Calculated properties

| Crystal | Symmetry | System | Theory | Remark | Result |
|---|---|---|---|---|---|
| monoclinic thallium gallium selenide | - | - | LDA | - | ΔHf -0.5 eV per atom |
| C9H11AlO2Se | P-1 | - | HSE06 | - | calculated bandgap 4.7 eV |
| Sc2Pt3Si2 | Pbam | Pt and Si on each other's sites, charge: 0 | r2SCAN | - | defect formation energy E_form of a closely spaced antisite pair 2.41 eV |
| GaCoF6 | R-3 | uniaxially strained by +1.5% along [0001] | r2SCAN | - | mean strain normal to the load axis -0.739 % |
| Y3Pd8Cu | R3m | - | r2SCAN | - | free-carrier plasma energy without interband screening 3.27 eV; smallest principal value of unscreened ħω_p 3.05 eV; lowest bulk plasmon energy 9.36 eV; solar absorptance αs (opaque) 40 %; VLT (10 nm film) 21 %; width of the energy range where the principal components of Re ε differ in sign 0.00 eV |
| spinel zinc rhodate | - | aluminum on the zinc site, in the growth environment that most promotes this defect | r2SCAN with HSE06 band edges | further charges may be stable | E_form at the VBM (q = 0) 2.41 eV |
| BaMgZn2In2 | P-3m1 | - | r2SCAN | - | In 5p orbital occupancy per atom 3.3; mean energy of the filled indium 5p states measured from the Fermi level -2.26 eV |
| Sr2DyMoO6 | P2_1/c | - | r2SCAN+U shifted to the HSE06 gap | - | refractive index in the long-wavelength limit 2.19; optical dielectric constant 4.79; index of refraction n for 589 nm light 1.71; long-wavelength birefringence 0.039; birefringence at 589 nm 0.529; direct absorption onset at α = 1 μm⁻¹ 1.79 eV |
| β-platinic oxide | Pnnm | free holes | HSE06+SOC | - | Seebeck coefficient at 600 K and a carrier concentration of 1e+18 cm⁻³ 819 uV/K; Seebeck coefficient at 600 K and a carrier concentration of 1e+19 cm⁻³ 621 uV/K; Seebeck coefficient at 600 K and a carrier concentration of 1e+20 cm⁻³ 423 uV/K; Seebeck coefficient at 600 K and a carrier concentration of 1e+21 cm⁻³ 230 uV/K |
| C9H6Cl2N2S | P2_1/c | - | r2SCAN+rVV10 | - | calculated bandgap 2.7 eV |
| Mo2S3 (molybdenum(III) sulfide) | P2_1/m | - | r2SCAN | - | Mo 4d partial density of states at the Fermi level per eV per Mo atom 0.65; S 3p partial density of states at the Fermi level per eV per S atom 0.087 |
| RhPd8 | I4/mmm | - | PBEsol | - | DOS within ~0.2 eV of EF 2.156 states/eV per atom |
| CaCu2Sn2 | Cmcm | - | r2SCAN-L | - | mean atomic volume 22 Å^3/atom |
| Li6LaAs3 | P1 | - | r2SCAN | - | mean atomic volume 18 Å^3/atom |
| Ti4MnIn3 | P4/mmm | - | r2SCAN | - | Ti 3d partial density of states at the Fermi level per eV per Ti atom 0.95; Mn 3d partial density of states at the Fermi level per eV per Mn atom 0.37; In 5s partial density of states at the Fermi level per eV per In atom 0.007; In 5p partial density of states at the Fermi level per eV per In atom 0.14 |
| amorphous Si85Sc15 oxide | - | - | r2SCAN | a learned potential made the glass | calculated band gap (tail states included) 4.569 eV |